r2SCAN+rVV10 gives a cubic Si(100)/hexagonal GaN(11-20) stack a work of separation of 2.26 J/m², a shortest distance across of 1.79 Å and an interface dipole of 0.83 eV. r2SCAN gives orthorhombic Ru5Si3 (#55) a highest mode slope of 2.5 cm-1/GPa, a highest mode Gruneisen parameter of 1.54, a least Gruneisen parameter of modes from 50 cm-1 of -0.6 and a bulk modulus of 261 GPa. r2SCAN predicts that monoclinic NaNbS6 (#9) has a switching barrier upper bound of 314 meV/atom, a polar well depth upper bound of 199 meV/atom and a non-polar reference's energy above the crystal of 199 meV/atom. r2SCAN+rVV10 predicts that trigonal GST427 has a shear modulus of 29 GPa and a Young's modulus of 70 GPa. r2SCAN with HSE06 band edges gives interstitial Be in ZnBeSe2 (I-42d) (remark: further charges may be stable) a zero phonon line (hole capture at charge 0) of 2.30 eV, a relaxation energy (hole capture at charge 0) of 0.85 eV, a mean phonon energy (hole capture at charge 0) of 28 meV, a lower bound on the Huang Rhys factor (hole capture at charge 0) of 30.2, a classical barrier to nonradiative capture (hole capture at charge 0) of 0.62 eV and an emission peak if radiative (hole capture at charge 0) of 1.45 eV. r2SCAN+rVV10 gives OsBeSi (I4mm) a formation energy of -0.50 eV/atom. r2SCAN+rVV10 with HSE06 band edges gives WSSe monolayer (Se side down) supported on Pb(100) (remark: this method failed a lab check: a barrier's change between two contacts, against spectra) an electron barrier of 0.766 eV and a hole barrier of 1.16 eV. LDA predicts that tetragonal RuPt6Ni (#123) has a density of states within about 0.2 eV of the Fermi level of 1.519 states/eV per atom, a spin polarisation near the Fermi level of -6.35 % and a largest spin moment on one atom of 0.292 μB. r2SCAN predicts that tetragonal MgPt5Au2 (#139) has a unscreened plasma energy of free electrons of 4.10 eV, a least unscreened plasma energy over polarisations of 2.96 eV, a plasmonic quality −ε1/ε2 at 633 nm of 0.52, a sunlight absorbed by an opaque piece of 30 %, a daylight through a 10 nm film of 18 % and a width of hyperbolic range of 0.00 eV. r2SCAN+rVV10 predicts that P63/mcm Y5Si3(10-10) on Fm-3m TiN(100) has a work of separation of 1.68 J/m², a shortest distance across of 2.31 Å and a contact potential of 0.18 eV. PET-OMat-S (machine-learned potential) gives trigonal SrCdCu2As2 (#164) a formation energy of -0.39 eV/atom. r2SCAN+rVV10 shifted to the HSE06 gap gives monoclinic BaSrTiS4 (#11) an onset of direct absorption at 1 per μm of 3.27 eV, a calculated onset above band gap of 0.14 eV, an onset of direct absorption at 10 per μm of 3.54 eV, a direct absorption at 589 nm of 0.00 per μm and an efficiency of an ideal solar cell 0.5 μm thick by direct absorption of 2.4 %. r2SCAN+rVV10 gives monoclinic C5H4AgF3N2O3S (#15) an electron effective mass of 7.60 m_e. PBEsol gives tetragonal LaYAl2 (#123) a lattice constant a of 3.653 Å, a lattice constant c of 7.349 Å, a density of 4.770 g/cm³, a mean distance to the nearest neighbour of 3.125 Å and a shortest distance from Al to another atom of 3.077 Å. r2SCAN predicts that orthorhombic HfZr2NiIr2Ga3 (#38) has a volume of 16.5 Å³/atom. r2SCAN with HSE06 band edges gives the point defect V_As in luzonite-type Ga0.75Al0.25As (in the growth that favours it most) a formation energy with Fermi level at valence band top (charge -3) of 6.58 eV.